Calculated properties

| Compound | Space group | Functional | Result |
|---|---|---|---|
| Sr2PdAgN | P4/mmm | DFT-r2SCAN | unit cell volume (5 atoms) 112.4 Å³ |
| Cu₂InScO₄ | P-3m1 | MACE-MPA-0 (machine-learned potential) | unit cell volume 109.9 Å³; number of atoms in the cell 8 |
| B2 CoFe | Pm-3m | DFT-PBE | unit cell volume 23.16 Å³; number of atoms in the cell 2 |
| half-Heusler YbPtSb | - | DFT-HSE06 | unit cell volume (Z = 4) 290.0 Å³ |
| CsYS2O8 | P-3m1 | SevenNet-0 (machine-learned potential) | unit cell volume 230.3 Å³; number of formula units Z 1 |
| MgTlI₃ | P2₁/m | rVV10 | unit cell volume 374.6 Å³; number of atoms in the cell 10 |
| KCdN₃O₆ | R3 | BEEF-vdW | unit cell volume (hexagonal axes) 493.1 Å³; number of atoms in the cell 33 |
| Li₃SbS₃Te | R3m | DFT-r2SCAN | unit cell volume (hexagonal axes) 731.5 Å³; number of atoms in the cell 24 |
| Cu₂O (dicopper oxide) | Fm-3m | DFT-HSE06 | unit cell volume (12 atoms) 134.4 Å³ |
| Ni₃Cu | I4/mmm | SevenNet-l3i5 (machine-learned potential) | unit cell volume (Z = 2) 87.99 Å³ |
| Tl2AgIn3F12 | R-3m | DFT-r2SCAN | unit cell volume (hexagonal axes, Z = 3) 935.8 Å³ |
| LuScCu2O2SeS | Imm2 | DFT-r2SCAN | unit cell volume (Z = 4) 472.5 Å³ |